Simulation summary

Crystal	Symmetry	Functional	ε_s (AMSET input)	Effective phonon energy for polar optical scattering [meV]
tetragonal Ga₂SnTe	#122	phonons at Γ and the response to a field (r²SCAN+rVV10)	18.7	20